Calculated properties

Pd5InGe (P4/mmm, #123); GGA-PBEsol; bulk modulus K: 170 GPa